Within r2SCAN meta-GGA, Gd2La2ON3 [Pm] is found to have a unit-cell volume of 132.7 Å³ and a number of formula units Z of 1. Within r2SCAN+rVV10, Ga4MnMgSe8 [P-4] is found to have a unit-cell volume (Z = 1) of 348.0 Å³ and a volume per atom of 24.86 Å³.